Ac2 Te6 Tl3 U1 (space group C2/m) by r²SCAN+rVV10 => largest spin moment within a sphere 2.79 μB
Ti4CoGa3 (space group P4/mmm) by r²SCAN => largest spin moment within a sphere 1.22 μB
Ba2 Cl2 Co1 O6 Se2 (space group Pnnm) by r²SCAN+U => largest spin moment within a sphere 2.61 μB, best other order less best altermagnet -2.8 meV per magnetic atom
F5 Mn1 Sr1 (space group C2/c) by r²SCAN+U => largest spin moment within a sphere 3.25 μB, mean spin splitting in the top 1 eV of filled states 0.002 eV, mean spin splitting in the bottom 1 eV of empty states 0.00 eV, best other order less best altermagnet 0.0 meV per magnetic atom
FeNiAs4 (space group P2/m) by r²SCAN => largest spin moment within a sphere 0.98 μB
Cs2Rh3S4 (space group Fmmm) by r²SCAN+rVV10 => largest spin moment within a sphere 0.71 μB
As1 O5 U1 (space group C2/c) by r²SCAN+U => largest spin moment within a sphere 0.89 μB, mean spin splitting in the top 1 eV of filled states 0.005 eV, mean spin splitting in the bottom 1 eV of empty states 0.031 eV
Mn2 Pt6 Zn1 (space group P42/mnm) by r²SCAN => largest spin moment within a sphere 3.99 μB, best other order less best altermagnet -2.8 meV per magnetic atom
Ba2 O6 Sb1 Zn1 (space group R-3m) by r²SCAN => largest spin moment within a sphere 0.24 μB
Eu1 Ga2 Se4 (space group Cccm) by r²SCAN+rVV10 => largest spin moment within a sphere 6.90 μB
TiMnSi2 (space group Pbam) by r²SCAN => largest spin moment within a sphere 1.83 μB, best other order less best altermagnet -19 meV per magnetic atom
Co4 Ga5 Mn1 (space group P4/mmm) by r²SCAN => largest spin moment within a sphere 3.18 μB